| crystal | symmetry | functional | remark | magnetic moment per formula unit [μB] |
|---|---|---|---|---|
| LiTlPuCl5 | C2/c | r2SCAN+rVV10 | - | 5.00 |
| TiNiCo4 | F-43m | r2SCAN+rVV10 | doubtful; another spin order may be lower | 6.23 |
| HfMn6Sn6 | P6/mmm | r²SCAN | - | 0.00 |
| Zr7C3Se6 | C2/m | r²SCAN | - | 0.00 |
| Li2CrO3 | Immm | r2SCAN+U | - | 2.00 |
| MnAu2Ga | Fm-3m | OFR2 | another spin order may be lower | 4.03 |
| yttrium(III) telluride (Y2Te3) | Fddd | r²SCAN | - | 0.00 |
| NaNbO2 | P63/mmc | r2SCANh | - | 0.00 |
| ScAg2Al | Fm-3m | r2SCAN+rVV10 | - | 0.00 |
| chalcopyrite lithium thioindate | I-42d | HSE | - | 0.00 |
| RuInO4 | P21/c | SOGGA | other calculations of this phase find no net moment | 1.22 |
| NaPtRhO4 | Pnma | r²SCAN | - | 0.00 |
| Ti3Co4Ga | R-3m | r²SCAN | - | 3.00 |
| Ba2BiFeO6 | Fm-3m | r2SCAN+U | - | 0.00 |
| KScPuBr6 | P-31c | r2SCAN+U | - | 6.00 |
| MgVO2 | C2/m | LDA+U | - | 0.00 |
| BaZr(PO4)2 | P-3m1 | r²SCAN | - | 0.00 |
| NpAsTe | P4/nmm | GGA-PBEsol | other calculations of this phase find no net moment | 3.59 |
| Cs2NaTiF6 | Fm-3m | GGA-PBEsol | - | 1.0 |
| LaMnFeCrN4 | I-4 | r²SCAN | - | 2.0 |
| AcGaO3 | R-3c | r²SCAN | - | 0.00 |
| BeThN2 | P21/m | SCAN | - | 0.00 |
| FeTi3S6 | P-31c | r²SCAN | - | 0.00 |
| YMn3Nb3Ge6 | P6mm | GGA-PBEsol | another spin order may be lower | 5.86 |